Computed values

## rhombohedral double perovskite Ba<sub>2</sub>LaIrO<sub>6</sub>
r2SCAN meta-GGA results
ΔE<sub>f</sub>: -2.5 eV/atom

## hexagonal Ti<sub>2</sub>NiAl<sub>3</sub> (space group #194)
r2SCAN meta-GGA results
ΔE<sub>f</sub>: -0.5 eV/atom